Simulation summary

Ni9TiSb2 (#123) by r2SCAN → energy above the convex hull 31 meV atom⁻¹, crystal binding energy relative to isolated atoms 4.51 eV atom⁻¹, density of states at the Fermi level 0.70 per eV per atom, unrenormalized Sommerfeld coefficient γ_0 19.9 mJ/(mol K²), crystal density 9.31 g/cm3, energy of formation including the spin-orbit interaction -0.207 eV atom⁻¹